Compound  Symmetry  System  Functional  Remark  Result
Pt2Hf2S3Se5  Cm, No. 8  atomically thin sheet, 2 layers  r2SCAN+D3(BJ)  -  cleavage energy 0.4 J/m²
bonshtedtite (Na3FeCO7P)  -  -  r2SCAN+U  -  bulk modulus 72 GPa
V4Mn3GdO12  R-3, No. 148  -  r2SCAN+U  -  quadrupole coupling size (Mn) 88.5 MHz; highest NQR line (Mn) 25.9 MHz
Cr4Se3S3  R3, No. 146  at 600 K  r²SCAN  -  lattice thermal conductivity 4.4 W/(m K); isotopically pure lattice thermal conductivity 4.4 W/(m K); lattice thermal conductivity in 100 nm grains 3.1 W/(m K); lattice thermal diffusivity 2.0 mm²/s; isochoric heat capacity 2.16 MJ/(m³ K); heat capacity weighted anharmonic linewidth percent of frequency 1.5
Al2Ni3Nb  P4/mmm, No. 123  -  r²SCAN  -  plasma frequency 6.22 eV; rms Fermi velocity 5.42 ×10⁵ m/s; resistivity times mean free path 7.26 ×10⁻¹⁶ Ω m²; lowest plasma frequency 4.81 eV; highest plasma frequency 6.81 eV; resistivity times mean free path along best axis 6.09 ×10⁻¹⁶ Ω m²
BaBiO5N  Cm, No. 8  valence-band holes  r2SCAN + spin-orbit coupling  -  highest power factor over relaxation time (300 K) 6.2 ×10¹⁰ W/(m K² s); highest power factor over relaxation time (600 K) 13 ×10¹⁰ W/(m K² s); highest power factor over relaxation time (900 K) 18 ×10¹⁰ W/(m K² s)
MgCr3Am4O12  P-1  -  r2SCAN+U  -  resistivity times mean free path along worst axis 188 ×10⁻¹⁶ Ω m²; spin polarisation of current 100 %
Ru3Zr2Sb2  R3m, No. 160  -  r²SCAN  -  strongest Raman line 122 cm-1; strongest Raman line percent of area 29; strongest Raman line efficiency 10000 ×10⁻⁹ per cm per sr; total Raman efficiency 34000 ×10⁻⁹ per cm per sr; mean electronic permittivity 23.66
YInTe3  Ama2  -  r2SCAN+rVV10  -  volume 38 Å³ per atom
In3Pd6Mg  P2_1/m, No. 11  -  r²SCAN  -  volume 17 Å³ per atom
CaSr2GeN  P4/mmm, No. 123  -  r2SCAN+rVV10  -  calculated band gap 0.0 eV
Ga5P2As2Sb  I-4m2, No. 119  -  PET-OMat-S (machine-learned potential)  -  lowest optical phonon at the zone centre (negative if imaginary) 51.30 cm⁻¹; mean lattice thermal conductivity at 300 K 17.38 W/(m K); lattice thermal conductivity across the c axis at 300 K 20.39 W/(m K); mean lattice thermal conductivity at 300 K with a single isotope of each element 17.70 W/(m K)
Al3Cu2NiSc3  P-62m, No. 189  -  r²SCAN  -  reflectance (450 nm) 53 %; reflectance (550 nm) 57 %; reflectance (633 nm) 55 %; reflectance (650 nm) 55 %
C28H32N6  P-1, No. 2  -  r2SCAN+rVV10  -  elastic constant (C24) -2.4 GPa; elastic constant (C25) 2.3 GPa; elastic constant (C26) 0.1 GPa; elastic constant (C34) 2.1 GPa; elastic constant (C35) -2.8 GPa; elastic constant (C36) -1.1 GPa
Al3In3P5As  Cm, No. 8  -  r2SCAN+D4  -  formation energy -0.5 eV per atom
MgSiO3 post-perovskite  Cmcm  at 300 K  r²SCAN  -  median free path (heat carriers) 11 nm; median speed (heat carriers) 5.4 km/s; median lifetime (heat carriers) 2.1 ps
Al5Mo  R-3c, No. 167  -  r²SCAN  -  bulk modulus 132 GPa
ZrCoBi  F-43m  -  r²SCAN  without LO-TO splitting  highest zone-center phonon 218 cm⁻¹
A15 Nb3Ge  -  Ta at the Ge position, 1 in 8  HISS  -  density of states within about 0.4 eV of the Fermi level 0.720 states/eV per atom
TiY5N6  C2/m, No. 12  -  r²SCAN  -  states at the Fermi level per eV per atom of its element (Y 4d) 0.18; states at the Fermi level per eV per atom of its element (Ti 3d) 0.58; states at the Fermi level per eV per atom of its element (N 2p) 0.051
NiZrHfAs  P2_1/m, No. 11  -  r²SCAN  -  plasma frequency 2.81 eV; rms Fermi velocity 3.35 ×10⁵ m/s; resistivity times mean free path 22.9 ×10⁻¹⁶ Ω m²; lowest plasma frequency 1.70 eV; highest plasma frequency 4.00 eV; resistivity times mean free path along best axis 12.4 ×10⁻¹⁶ Ω m²
Ac2PbI2  R-3m, No. 166  -  r2SCAN + spin-orbit coupling  -  r2SCAN gap with the coupling 0.31 eV
C9H5N  P-1, No. 2  +0.75% biaxial strain in the (001) plane  HSE06+D3(BJ)  -  calculated smallest direct gap 3.947 eV
C12H13ClN2O  Pmn21  -  r2SCAN+rVV10 shifted to the HSE06 gap  -  refractive index at long wavelengths 1.72; electronic permittivity 2.97; refractive index at 589 nm 1.77; birefringence at long wavelengths 0.161; birefringence at 589 nm 0.185; Abbe number 24